First-principles data

Crystal; Space group; System; Method; Remark; Result; observed
Co₃Mn; Pm3̄m, No. 221; double counting: fixed, bands: pbesol, kelvin: 600; PBEsol+DMFT at 600 K with a fixed double counting, paramagnetic; -; "paramagnetic DMFT band gap 0.0 eV; mass enhancement m*/m from DFT+DMFT 2.63; γ_DMFT per f.u. 50.1 mJ/(mol K²); largest long-time local moment (z component, paramagnetic DMFT) 1.82 Bohr magnetons; maximum DMFT instantaneous local moment √⟨m_z²⟩ 2.63 Bohr magnetons"; -
Ag₂SrSiS₄; I222, No. 23; -; HSE06 hybrid DFT; -; calculated energy band gap 1.71 eV; Ag2SrSiS4 (tetragonal, I-42m): band gap = 2.08 eV
ZnNiY₂; Fm3̄m, No. 225; -; GGA-PBEsol; -; "minimum optical phonon frequency ω_min at the Γ point (imaginary modes negative) 63.10 cm-1; EPC constant λ 0.412; mean free path of electrons at 300 K 5.236 nm"; -
AlGa₅P₂As₄; Pmm2, No. 25; -; LDA+SOC; -; calculated smallest direct gap 0.847 eV; -
Zr₂C; P3̄m1, No. 164; -; revTPSS; -; cell volume per atom 17.1 A^3/atom; -
ordered Ga₀.₅Al₀.₅N; I4̄2d, No. 122; +2.4% biaxial (100) strain at constant perpendicular cell length; CHGNet 0.3.0+D3(BJ) (machine-learned potential); -; "energy relative to the unstrained structure 16.01 meV/atom; mean in-plane stress (negative in compression) 8.893 GPa"; -
KCl(100) contacted by NdMg₂(100); -; -; r2SCAN+rVV10 with HSE06 band edges; "this method failed a lab check: a barrier's change between two metals on one substrate; 4f levels left out"; "Schottky barrier to the conduction band 1.68 eV; Schottky barrier to the valence band 4.91 eV"; -
Ca₃SbBO₃; P6₃/mmc, No. 194; -; r2SCAN meta-GGA; -; "square root of the c-axis mean-square displacement (MSD) of O at 298 K 0.105 angstrom; 298 K rms displacement ⟨u_⊥c²⟩^(1/2) of oxygen atoms 0.094 angstrom"; -
YGe; Pnma, No. 62; -; r2SCAN meta-GGA; -; "N_4d(EF) of Y in states/(eV·Y atom) 0.61; N_4s(EF) of Ge in states/(eV·Ge atom) 0.013; N_4p(EF) of Ge in states/(eV·Ge atom) 0.17"; -
CrLi₆Br₈; I4/mmm, No. 139; -; r2SCAN+U; -; "valence band effective density of states Nv at 300 K 5.2e+19 per cm³; energy separation to the next valence band of the same spin 1.29 eV; depth of the opposite-spin valence-band top below the VBM 1.99 eV"; -
V₂Ca₄O₉; P1̄, No. 2; -; r2SCAN+U; -; magnetic moment per atom 0.00 μB per atom; -
ScSiSe3; R-3; -; r2SCAN with spin–orbit coupling; The undoped crystal's own electrons and holes change the coefficient by 10 μV/K or more up to 10¹⁸ per cm³ at 900 K, and the second set's often at heavier doping and lower temperature too. Those values hang on the gap, and on giving electrons and holes the same relaxation time. r2SCAN usually makes a gap too narrow. HSE06 gives these bands a gap of 2.02 eV; intrinsic Seebeck coefficient at 900 K -440 μV K⁻¹; -